Simulation summary

DFT (r2SCAN) gives V4WRu3 (Pmmm, no. 47) a unit-cell volume of 109.0 Å³ and a number of formula units Z of 1.

revTPSS predicts that Fe5Si3 (Cmmm, no. 65) has a cell volume (16 atoms) of 164.6 Å³.

DFT (r2SCAN) gives Be4SiP4 (P-43m, no. 215) a volume of the conventional unit cell of 131.7 Å³, a number of formula units Z of 1 and a volume per atom of 14.63 Å³.

MACE-MPA-0 (machine-learned potential) predicts that HfZrGe2Si2 (C2, no. 5) has a unit cell volume (12 atoms) of 204.1 Å³.